Simulation summary

When Ge3 Sn1 Te4 (space group No. 8) is calculated with PBE, the volume of the conventional unit cell is 482.6 Å³ and the number of formula units Z is 2.
When Al2 Co3 Ni1 (space group No. 123) is calculated with PBEsol, the volume of the conventional unit cell is 66.21 Å³ and the number of atoms in the cell is 6.
When Nb2 Se1 (space group No. 130) is calculated with r2SCAN+rVV10, the volume of the conventional unit cell (Z = 20) is 1191 Å³.
We ran MACE-MPA-0 (machine-learned potential) on ScAuTe2 (space group R-3m) and found that its volume of the conventional unit cell (hexagonal axes, 12 atoms) is 321.3 Å³.
When C2 Ca1 O6 Zn1 (space group No. 155) is calculated with r²SCAN, the volume of the conventional unit cell (hexagonal axes) is 327.3 Å³, the number of atoms in the cell is 30 and the volume per atom is 10.91 Å³.
When B5 N1 P3 Sb1 (space group No. 160) is calculated with GFN1-xTB (tight binding), the volume of the conventional unit cell (hexagonal axes, Z = 3) is 354.2 Å³.
When Ga4 S3 Te1 (space group No. 6) is calculated with r2SCAN+D3(BJ), the volume of the conventional unit cell is 191.3 Å³ and the number of formula units Z is 1.
We ran r2SCAN+rVV10 on Be1 Cs2 S4 Si1 (space group No. 5) and found that its volume of the conventional unit cell (16 atoms) is 446.6 Å³ and its volume per atom is 27.91 Å³.
When BaCa2LaIn4 (space group R-3m) is calculated with r²SCAN, the volume of the conventional unit cell (hexagonal axes, 24 atoms) is 759.1 Å³ and the volume per atom is 31.63 Å³.
When SnGeBi4Te8 (space group C2/m) is calculated with rVV10, the volume of the conventional unit cell (28 atoms) is 972.7 Å³ and the volume per atom is 34.74 Å³.
When Ni2 Sc1 Y2 (space group No. 12) is calculated with r²SCAN, the volume of the conventional unit cell is 421.6 Å³ and the number of formula units Z is 4.
When D019 WIr3 is calculated with PBEsol, the volume of the conventional unit cell is 114.4 Å³ and the number of formula units Z is 2.